Simulation summary

When CHN<sub>5</sub>O<sub>3</sub> [No. 9] is calculated with r²SCAN+rVV10, the constant-volume heat capacity (Cv, 50 K) is 28 J/(mol K), the constant-volume heat capacity (Cv, 100 K) is 55 J/(mol K), the constant-volume heat capacity (Cv, 200 K) is 89 J/(mol K), the constant-volume heat capacity (Cv, 298 K) is 118 J/(mol K), the constant-volume heat capacity (Cv, 600 K) is 180 J/(mol K) and the constant-volume heat capacity (Cv, 1000 K) is 216 J/(mol K). When LiBa2ReN4 [P21/m] is calculated with r2SCAN, the constant-volume heat capacity (Cv, 50 K) is 42.4 J/(mol K), the constant-volume heat capacity (Cv, 100 K) is 82.4 J/(mol K), the constant-volume heat capacity (Cv, 200 K) is 129.6 J/(mol K), the constant-volume heat capacity (Cv, 298 K) is 154.4 J/(mol K), the constant-volume heat capacity (Cv, 600 K) is 184.0 J/(mol K) and the constant-volume heat capacity (Cv, 1000 K) is 193.6 J/(mol K). We ran r2SCAN on Li2CuP2O7 [C2/c] and found that its constant-volume heat capacity (Cv, 50 K) is 29 J/(mol K), its constant-volume heat capacity (Cv, 100 K) is 71 J/(mol K), its constant-volume heat capacity (Cv, 200 K) is 145 J/(mol K), its constant-volume heat capacity (Cv, 298 K) is 192 J/(mol K), its constant-volume heat capacity (Cv, 600 K) is 258 J/(mol K) and its constant-volume heat capacity (Cv, 1000 K) is 282 J/(mol K). When SrAgAs [No. 194] is calculated with r2SCAN, the constant-volume heat capacity (Cv, 50 K) is 36.6 J/(mol K), the constant-volume heat capacity (Cv, 100 K) is 59.7 J/(mol K), the constant-volume heat capacity (Cv, 200 K) is 70.5 J/(mol K), the constant-volume heat capacity (Cv, 298 K) is 72.6 J/(mol K), the constant-volume heat capacity (Cv, 600 K) is 74.4 J/(mol K) and the constant-volume heat capacity (Cv, 1000 K) is 74.7 J/(mol K). When Cu<sub>6</sub>TaNbTe<sub>8</sub> [No. 115] is calculated with r²SCAN+rVV10, the constant-volume heat capacity (Cv, 50 K) is 157 J/(mol K), the constant-volume heat capacity (Cv, 100 K) is 288 J/(mol K), the constant-volume heat capacity (Cv, 200 K) is 365 J/(mol K), the constant-volume heat capacity (Cv, 298 K) is 382 J/(mol K), the constant-volume heat capacity (Cv, 600 K) is 395 J/(mol K) and the constant-volume heat capacity (Cv, 1000 K) is 397 J/(mol K). When cubic perovskite RbPdF<sub>3</sub> is calculated with r2SCAN, the constant-volume heat capacity (Cv, 50 K) is 39.0 J/(mol K), the constant-volume heat capacity (Cv, 100 K) is 75.0 J/(mol K), the constant-volume heat capacity (Cv, 200 K) is 104.0 J/(mol K), the constant-volume heat capacity (Cv, 298 K) is 114.0 J/(mol K), the constant-volume heat capacity (Cv, 600 K) is 121.5 J/(mol K) and the constant-volume heat capacity (Cv, 1000 K) is 123.5 J/(mol K). We ran r2SCAN on MnRh2Se4 [Fd-3m] and found that its constant-volume heat capacity (Cv, 50 K) is 39.9 J/(mol K), its constant-volume heat capacity (Cv, 100 K) is 104.3 J/(mol K), its constant-volume heat capacity (Cv, 200 K) is 151.2 J/(mol K), its constant-volume heat capacity (Cv, 298 K) is 163.1 J/(mol K), its constant-volume heat capacity (Cv, 600 K) is 171.5 J/(mol K) and its constant-volume heat capacity (Cv, 1000 K) is 173.6 J/(mol K). When CaTaF7 [P21/m] is calculated with r2SCAN, the constant-volume heat capacity (Cv, 50 K) is 36.9 J/(mol K), the constant-volume heat capacity (Cv, 100 K) is 87.3 J/(mol K), the constant-volume heat capacity (Cv, 200 K) is 153.0 J/(mol K), the constant-volume heat capacity (Cv, 298 K) is 183.6 J/(mol K), the constant-volume heat capacity (Cv, 600 K) is 212.4 J/(mol K) and the constant-volume heat capacity (Cv, 1000 K) is 219.6 J/(mol K). We ran r2SCAN on SrPdF4 [I4/mcm] and found that its constant-volume heat capacity (Cv, 50 K) is 30.6 J/(mol K), its constant-volume heat capacity (Cv, 100 K) is 71.4 J/(mol K), its constant-volume heat capacity (Cv, 200 K) is 113.4 J/(mol K), its constant-volume heat capacity (Cv, 298 K) is 130.2 J/(mol K), its constant-volume heat capacity (Cv, 600 K) is 144.0 J/(mol K) and its constant-volume heat capacity (Cv, 1000 K) is 147.6 J/(mol K). We ran r2SCAN on monoclinic ZnNa2B6O11 [C2/c] and found that its constant-volume heat capacity (Cv, 50 K) is 50 J/(mol K), its constant-volume heat capacity (Cv, 100 K) is 120 J/(mol K), its constant-volume heat capacity (Cv, 200 K) is 212 J/(mol K), its constant-volume heat capacity (Cv, 298 K) is 282 J/(mol K), its constant-volume heat capacity (Cv, 600 K) is 402 J/(mol K) and its constant-volume heat capacity (Cv, 1000 K) is 456 J/(mol K). We ran r²SCAN+rVV10 on CsLuCdTe<sub>3</sub> [No. 63] and found that its constant-volume heat capacity (Cv, 50 K) is 90.6 J/(mol K), its constant-volume heat capacity (Cv, 100 K) is 128.4 J/(mol K), its constant-volume heat capacity (Cv, 200 K) is 143.4 J/(mol K), its constant-volume heat capacity (Cv, 298 K) is 147.0 J/(mol K), its constant-volume heat capacity (Cv, 600 K) is 148.8 J/(mol K) and its constant-volume heat capacity (Cv, 1000 K) is 149.4 J/(mol K). When Sc4Ir7Ge6 [Im-3m] is calculated with r2SCAN, the constant-volume heat capacity (Cv, 50 K) is 114 J/(mol K), the constant-volume heat capacity (Cv, 100 K) is 265 J/(mol K), the constant-volume heat capacity (Cv, 200 K) is 371 J/(mol K), the constant-volume heat capacity (Cv, 298 K) is 398 J/(mol K), the constant-volume heat capacity (Cv, 600 K) is 418 J/(mol K) and the constant-volume heat capacity (Cv, 1000 K) is 422 J/(mol K). When ZrTi3N4 [Pm-3m] is calculated with r2SCAN, the constant-volume heat capacity (Cv, 50 K) is 12.0 J/(mol K), the constant-volume heat capacity (Cv, 100 K) is 53.6 J/(mol K), the constant-volume heat capacity (Cv, 200 K) is 118.4 J/(mol K), the constant-volume heat capacity (Cv, 298 K) is 152.8 J/(mol K), the constant-volume heat capacity (Cv, 600 K) is 185.6 J/(mol K) and the constant-volume heat capacity (Cv, 1000 K) is 194.4 J/(mol K). We ran r2SCAN on Pr<sub>2</sub>SnS<sub>5</sub> [No. 55] and found that its constant-volume heat capacity (Cv, 50 K) is 51.2 J/(mol K), its constant-volume heat capacity (Cv, 100 K) is 115.2 J/(mol K), its constant-volume heat capacity (Cv, 200 K) is 168.8 J/(mol K), its constant-volume heat capacity (Cv, 298 K) is 184.8 J/(mol K), its constant-volume heat capacity (Cv, 600 K) is 196.0 J/(mol K) and its constant-volume heat capacity (Cv, 1000 K) is 198.4 J/(mol K). When KNO<sub>2</sub> [No. 8] is calculated with r2SCAN, the constant-volume heat capacity (Cv, 50 K) is 33.2 J/(mol K), the constant-volume heat capacity (Cv, 100 K) is 58.0 J/(mol K), the constant-volume heat capacity (Cv, 200 K) is 70.8 J/(mol K), the constant-volume heat capacity (Cv, 298 K) is 76.4 J/(mol K), the constant-volume heat capacity (Cv, 600 K) is 88.0 J/(mol K) and the constant-volume heat capacity (Cv, 1000 K) is 94.4 J/(mol K). Measurements on KNO2 (rhombic) find a heat capacity of 25.67 cal/(mol K) (298 K). When Mg<sub>4</sub>V<sub>2</sub>O<sub>9</sub> [No. 165] is calculated with r2SCAN, the constant-volume heat capacity (Cv, 50 K) is 20 J/(mol K), the constant-volume heat capacity (Cv, 100 K) is 81 J/(mol K), the constant-volume heat capacity (Cv, 200 K) is 202 J/(mol K), the constant-volume heat capacity (Cv, 298 K) is 272 J/(mol K), the constant-volume heat capacity (Cv, 600 K) is 342 J/(mol K) and the constant-volume heat capacity (Cv, 1000 K) is 362 J/(mol K). When CsCN<sub>7</sub> [No. 19] is calculated with r2SCAN, the constant-volume heat capacity (Cv, 50 K) is 55.8 J/(mol K), the constant-volume heat capacity (Cv, 100 K) is 81.0 J/(mol K), the constant-volume heat capacity (Cv, 200 K) is 106.2 J/(mol K), the constant-volume heat capacity (Cv, 298 K) is 127.8 J/(mol K), the constant-volume heat capacity (Cv, 600 K) is 175.5 J/(mol K) and the constant-volume heat capacity (Cv, 1000 K) is 201.6 J/(mol K). When BiFeSe [No. 61] is calculated with r2SCAN, the constant-volume heat capacity (Cv, 50 K) is 33.0 J/(mol K), the constant-volume heat capacity (Cv, 100 K) is 57.0 J/(mol K), the constant-volume heat capacity (Cv, 200 K) is 69.3 J/(mol K), the constant-volume heat capacity (Cv, 298 K) is 72.3 J/(mol K), the constant-volume heat capacity (Cv, 600 K) is 74.1 J/(mol K) and the constant-volume heat capacity (Cv, 1000 K) is 74.7 J/(mol K). When Na<sub>4</sub>PbO<sub>4</sub> [No. 2] is calculated with r2SCAN, the constant-volume heat capacity (Cv, 50 K) is 38.7 J/(mol K), the constant-volume heat capacity (Cv, 100 K) is 102.6 J/(mol K), the constant-volume heat capacity (Cv, 200 K) is 168.3 J/(mol K), the constant-volume heat capacity (Cv, 298 K) is 193.5 J/(mol K), the constant-volume heat capacity (Cv, 600 K) is 216.0 J/(mol K) and the constant-volume heat capacity (Cv, 1000 K) is 221.4 J/(mol K). We ran r2SCAN on CaMgIn<sub>4</sub>S<sub>8</sub> [No. 160] and found that its constant-volume heat capacity (Cv, 50 K) is 88 J/(mol K), its constant-volume heat capacity (Cv, 100 K) is 195 J/(mol K), its constant-volume heat capacity (Cv, 200 K) is 291 J/(mol K), its constant-volume heat capacity (Cv, 298 K) is 321 J/(mol K), its constant-volume heat capacity (Cv, 600 K) is 342 J/(mol K) and its constant-volume heat capacity (Cv, 1000 K) is 346 J/(mol K). When SrSnIrO6 [P-31c] is calculated with r2SCAN, the constant-volume heat capacity (Cv, 50 K) is 33.3 J/(mol K), the constant-volume heat capacity (Cv, 100 K) is 75.6 J/(mol K), the constant-volume heat capacity (Cv, 200 K) is 135.9 J/(mol K), the constant-volume heat capacity (Cv, 298 K) is 171.0 J/(mol K), the constant-volume heat capacity (Cv, 600 K) is 207.9 J/(mol K) and the constant-volume heat capacity (Cv, 1000 K) is 217.8 J/(mol K). We ran r2SCAN on CuHg<sub>2</sub>GaS<sub>4</sub> [No. 82] and found that its constant-volume heat capacity (Cv, 50 K) is 69.6 J/(mol K), its constant-volume heat capacity (Cv, 100 K) is 119.2 J/(mol K), its constant-volume heat capacity (Cv, 200 K) is 168.0 J/(mol K), its constant-volume heat capacity (Cv, 298 K) is 184.0 J/(mol K), its constant-volume heat capacity (Cv, 600 K) is 195.2 J/(mol K) and its constant-volume heat capacity (Cv, 1000 K) is 198.4 J/(mol K). When C14H16N14Zn [C2/m] is calculated with r²SCAN+rVV10, the constant-volume heat capacity (Cv, 50 K) is 103 J/(mol K), the constant-volume heat capacity (Cv, 100 K) is 202 J/(mol K), the constant-volume heat capacity (Cv, 200 K) is 320 J/(mol K), the constant-volume heat capacity (Cv, 298 K) is 428 J/(mol K), the constant-volume heat capacity (Cv, 600 K) is 706 J/(mol K) and the constant-volume heat capacity (Cv, 1000 K) is 886 J/(mol K). We ran r²SCAN+U on CoMn<sub>4</sub>O<sub>8</sub> [No. 12] and found that its constant-volume heat capacity (Cv, 50 K) is 21 J/(mol K), its constant-volume heat capacity (Cv, 100 K) is 68 J/(mol K), its constant-volume heat capacity (Cv, 200 K) is 172 J/(mol K), its constant-volume heat capacity (Cv, 298 K) is 234 J/(mol K), its constant-volume heat capacity (Cv, 600 K) is 296 J/(mol K) and its constant-volume heat capacity (Cv, 1000 K) is 315 J/(mol K). We ran r2SCAN on La<sub>4</sub>N<sub>2</sub>S<sub>3</sub> [No. 15] and found that its constant-volume heat capacity (Cv, 50 K) is 60.3 J/(mol K), its constant-volume heat capacity (Cv, 100 K) is 126.0 J/(mol K), its constant-volume heat capacity (Cv, 200 K) is 181.8 J/(mol K), its constant-volume heat capacity (Cv, 298 K) is 201.6 J/(mol K), its constant-volume heat capacity (Cv, 600 K) is 217.8 J/(mol K) and its constant-volume heat capacity (Cv, 1000 K) is 222.3 J/(mol K). When ErAsSe [Pnma] is calculated with r2SCAN, the constant-volume heat capacity (Cv, 50 K) is 26.7 J/(mol K), the constant-volume heat capacity (Cv, 100 K) is 54.3 J/(mol K), the constant-volume heat capacity (Cv, 200 K) is 68.7 J/(mol K), the constant-volume heat capacity (Cv, 298 K) is 72.0 J/(mol K), the constant-volume heat capacity (Cv, 600 K) is 74.1 J/(mol K) and the constant-volume heat capacity (Cv, 1000 K) is 74.7 J/(mol K). We ran r2SCAN on hexagonal NiTe and found that its constant-volume heat capacity (Cv, 50 K) is 20.6 J/(mol K), its constant-volume heat capacity (Cv, 100 K) is 38.4 J/(mol K), its constant-volume heat capacity (Cv, 200 K) is 46.6 J/(mol K), its constant-volume heat capacity (Cv, 298 K) is 48.4 J/(mol K), its constant-volume heat capacity (Cv, 600 K) is 49.4 J/(mol K) and its constant-volume heat capacity (Cv, 1000 K) is 49.8 J/(mol K). When it is measured, the heat capacity is 12.5 cal/(mol K) (298 K). When Be<sub>2</sub>SnGeAs<sub>4</sub> [No. 82] is calculated with r2SCAN, the constant-volume heat capacity (Cv, 50 K) is 43.2 J/(mol K), the constant-volume heat capacity (Cv, 100 K) is 96.0 J/(mol K), the constant-volume heat capacity (Cv, 200 K) is 150.4 J/(mol K), the constant-volume heat capacity (Cv, 298 K) is 172.0 J/(mol K), the constant-volume heat capacity (Cv, 600 K) is 192.0 J/(mol K) and the constant-volume heat capacity (Cv, 1000 K) is 196.8 J/(mol K). We ran r2SCAN on Co8Ir [I4/mmm] and found that its constant-volume heat capacity (Cv, 50 K) is 37.8 J/(mol K), its constant-volume heat capacity (Cv, 100 K) is 122.4 J/(mol K), its constant-volume heat capacity (Cv, 200 K) is 189.9 J/(mol K), its constant-volume heat capacity (Cv, 298 K) is 207.9 J/(mol K), its constant-volume heat capacity (Cv, 600 K) is 220.5 J/(mol K) and its constant-volume heat capacity (Cv, 1000 K) is 223.2 J/(mol K). We ran r2SCAN on SrCaGa<sub>2</sub>N<sub>2</sub> [No. 99] and found that its constant-volume heat capacity (Cv, 50 K) is 34.8 J/(mol K), its constant-volume heat capacity (Cv, 100 K) is 77.4 J/(mol K), its constant-volume heat capacity (Cv, 200 K) is 115.2 J/(mol K), its constant-volume heat capacity (Cv, 298 K) is 130.2 J/(mol K), its constant-volume heat capacity (Cv, 600 K) is 144.0 J/(mol K) and its constant-volume heat capacity (Cv, 1000 K) is 147.6 J/(mol K). We ran r2SCAN on BaGa<sub>12</sub>O<sub>19</sub> [No. 186] and found that its constant-volume heat capacity (Cv, 50 K) is 67 J/(mol K), its constant-volume heat capacity (Cv, 100 K) is 218 J/(mol K), its constant-volume heat capacity (Cv, 200 K) is 461 J/(mol K), its constant-volume heat capacity (Cv, 298 K) is 595 J/(mol K), its constant-volume heat capacity (Cv, 600 K) is 736 J/(mol K) and its constant-volume heat capacity (Cv, 1000 K) is 774 J/(mol K). When Pt<sub>2</sub>Se<sub>3</sub> [No. 166] is calculated with r²SCAN+rVV10, the constant-volume heat capacity (Cv, 50 K) is 36.0 J/(mol K), the constant-volume heat capacity (Cv, 100 K) is 81.0 J/(mol K), the constant-volume heat capacity (Cv, 200 K) is 110.5 J/(mol K), the constant-volume heat capacity (Cv, 298 K) is 118.0 J/(mol K), the constant-volume heat capacity (Cv, 600 K) is 123.0 J/(mol K) and the constant-volume heat capacity (Cv, 1000 K) is 124.0 J/(mol K).